ordered Hf0.5Zr0.5NbSn (I4mm) / r2SCAN / shear elastic modulus: 44.2 GPa / Young's modulus (Y): 119 GPa / Poisson's ratio: 0.35 / density: 9.11 g/cc / hydrostatic bulk modulus: 132 GPa / AU: 5.2
Li4Ba3Sb4 (Immm) / HSE06 with spin–orbit coupling / c-axis electrical conductivity per relaxation time σ/τ of the undoped material at 300 K: 0.092 ×10¹⁸ per Ω m s / c-axis electrical conductivity per relaxation time σ/τ of the undoped material at 600 K: 0.53 ×10¹⁸ per Ω m s / c-axis electrical conductivity per relaxation time σ/τ of the undoped material at 900 K: 1.3 ×10¹⁸ per Ω m s
Cu4Au4Sn (I4/m) / r2SCAN / color coordinate L*: 84 / a*: 2 / b* value: 4 / chroma in the CIE L*a*b* colour space: 4
PrI2Cl (Cmcm) / r2SCAN+rVV10 (remark: 4f levels left out) / E_above_hull: 26 meV per atom / density: 5.04 g/cc / ΔHf (incl. SOC): -1.995 eV atom⁻¹